DFT results

According to r²SCAN+U, a neutral O vacancy in FeNbO4 (C2/m) (site 4i at 0.26 0 0.65, O-rich) has an E_form of 3.98 eV. According to r²SCAN, the neutral P vacancy in Hf2O(PO4)2 (Cmce) (P-rich) has an E_form of 12.69 eV. At the GGA-PBEsol level, neutral interstitial In in La6In2C (Fm-3m) (36-atom cell, from the pure elements) (remark: doubtful) shows an E_form of 0.90 eV. According to MACE-MPA-0+D3(BJ) (machine-learned potential), the neutral O vacancy (next to 1 Mg and 3 Zn) in MgZnO2 (P-42_1m) (32-atom cell, from the pure elements) has an E_form of 4.79 eV. At the HSE level, a neutral Pt vacancy (site 2 of 3) in La2ScPt4Ga3 (P-4m2) (30-atom cell, from the pure elements) (remark: doubtful: it includes the strain energy of another functional's geometry) shows an E_form of 2.12 eV. At the SG4 level, a neutral Ba-on-La antisite in BaLa2Se3 (P-3m1) (24-atom cell, from the pure elements) shows an E_form of 0.32 eV. At the optB86b-vdW level, the neutral Cu vacancy in RuCo2CuAl4 (R-3m) (32-atom cell, from the pure elements) (remark: doubtful: it includes the strain energy of another functional's geometry) shows an E_form of 0.26 eV. According to PET-MAD-S 1.6 (machine-learned potential), the neutral Cd vacancy (next to 2 S and 2 Se) in Cd4SSe3 (Pmm2) (32-atom cell, from the pure elements) has an E_form of 3.65 eV.